compound & symmetry & functional & remark & result \\
\hline
ScAs(100)/Bi$_2$In$_4$S$_9$(001) Schottky contact & - & r²SCAN+rVV10 with HSE06 band edges & this method failed a lab check: a barrier's change between two metals on one substrate & hole barrier 1.65 eV \\
KBaPdTaO6 & R3m & r²SCAN+rVV10 & - & volume 12.8 Å³ per atom \\
YbMn2 & Ama2 & r²SCAN & - & sizes of spin moments (with spin-orbit coupling, Mn) 3.95 μB \\
CeFe2Si2 & I4/mmm & r²SCAN & - & bulk modulus 116 GPa \\